compound; space group; case; functional; surface ionization energy [eV]
monoclinic La₂O₄(201) surface; C2/m; top layer O, then La, from the bulk band edges; hybrid DFT (HSE06); 5.75